{"compound": "Pm-3n Nb3Sn(100) on I41/amd TiO2(112)", "method": "r2SCAN+rVV10 with HSE06 band edges", "remark": "this method failed a lab check: a barrier's change between two metals on one substrate", "n-type SBH [eV]": 0.181, "p-type SBH [eV]": 3.41}
{"compound": "rutile MnF2", "space_group": "P42/mnm", "expt.": "a = 4.87, c = 3.31 Å (tetragonal)", "method": "RPBE", "lattice parameter a [Å]": 5.030, "c [Å]": 3.362}
{"compound": "Ta₀.₆₉Hf₀.₃₁O₂.₃₄₅ glass", "method": "r2SCAN with HSE06's shift", "remark": "a learned potential made the glass", "computed Tauc gap [eV]": 4.869, "n at 633 nm": 2.056}
{"compound": "monoclinic FeZr₂Si₂", "space_group": "C2/m, no. 12", "method": "r2SCAN", "B_0 [GPa]": 146}
{"compound": "monoclinic Cu₂MoO₇Se", "space_group": "P2₁/c, no. 14", "method": "r2SCAN+U+rVV10", "highest spin moment in any atom-centred sphere [μB]": 0.73, "energy of the lowest competing magnetic order relative to the lowest altermagnetic order [meV per magnetic atom]": -0.2}
{"compound": "PdO2", "space_group": "Fd-3m", "system": "temperature: 300, carriers: electrons, doping: 19", "method": "AMSET in r2SCAN with spin-orbit coupling", "AMSET-calculated electron mobility μ_e at 300 K [cm2/V·s]": 112, "AMSET thermopower at n = 10¹⁹ cm⁻³ and T = 300 K [μV K⁻¹]": -437, "maximum n-type power factor at 300 K (AMSET) [μW/(cm K²)]": 52.5}
{"compound": "orthorhombic Ag₂LaSbSe₄", "space_group": "Imma, no. 74", "method": "r2SCAN+rVV10 shifted to the HSE06 gap", "RI at 589 nm (along a)": 4.99, "refractive index n along [010] at λ = 589 nm": 4.59, "index of refraction along c at a wavelength of 589 nm": 4.57}
{"compound": "hexagonal Ga₃RuSc₃Ge₂", "space_group": "P-62m, no. 189", "method": "r2SCAN", "ΔH_f [eV/atom]": -0.77}
{"compound": "monoclinic Ba₃S₄I₂", "space_group": "C2/c, no. 15", "method": "r2SCAN+rVV10", "electric field gradient V_zz at I [×10²¹ V/m²]": -5.44, "EFG asymmetry (I)": 0.23, "absolute value of the nuclear quadrupole coupling constant of iodine [MHz]": 90.4, "maximum iodine nuclear quadrupole resonance (NQR) frequency [MHz]": 26.8}
{"compound": "MgO", "space_group": "Fm-3m", "system": "Ga on Mg's site next to Na on Mg's site", "method": "PBE0", "binding energy of the complex ((Ga_Mg–Na_Mg)[0] formed from Ga_Mg[+] + Na_Mg[-], positive if bound) [eV]": 0.45, "binding energy of the complex ((Ga_Mg–Na_Mg)[2-] formed from Ga_Mg[-] + Na_Mg[-], positive if bound) [eV]": -0.29}
{"compound": "trigonal Al₆Cu₃Pt", "space_group": "P3m1, no. 156", "system": "+2.4% biaxial strain in the (0001) plane", "method": "r2SCAN", "ε_⊥ (normal to the (0001) plane) [%]": -1.002}
{"compound": "hexagonal Sn₂IrRuMg₄", "space_group": "P-6m2, no. 187", "method": "r2SCAN", "CIE 1976 lightness": 74, "CIE 1976 a* coordinate": -1, "color parameter b*": 11, "C*_ab": 11}